First-principles data

| crystal | space group | system | functional | remark | result |
|---|---|---|---|---|---|
| HfO2 | P42/nmc | Ni on Hf's site | HSE06 | further charges may be stable | no-phonon line energy for electron trapping by the defect in charge state -1 4.72 eV; relaxation energy E_rel (electron capture, initial charge -1) 1.17 eV; mean energy of the phonons coupled to electron capture by a center of charge -1 61 meV; classical NMP barrier (e⁻ capture, initial charge state -1) 2.71 eV; vertical emission energy for radiative electron capture by the -1 state 3.56 eV; emission FWHM at room temperature for electron capture in charge state -1 0.69 eV |
| La₂Rh₄AlGe₃ | P4̄m2, no. 115 | - | r²SCAN | - | density of states within about 0.4 eV of the Fermi energy 0.605 states/eV per atom |
| scheelite strontium tungstate | - | Sr self-interstitial (Srᵢ) | r2SCAN with HSE06 band edges | further charges may be stable | ZPL (h⁺ capture at q = +1) 4.04 eV; mean energy of the phonons coupled to hole capture by a centre of charge +1 73 meV; PL band maximum ħω_max for radiative capture of a VBM hole in charge state +1 2.86 eV |
| RhSbO₄ | Imma, no. 74 | - | r2SCAN shifted to the HSE06 gap | - | n (E ∥ a, λ = 589 nm) 2.28; refractive index along the b axis at 589 nm 2.15; refractive index along the c axis at 589 nm 2.23 |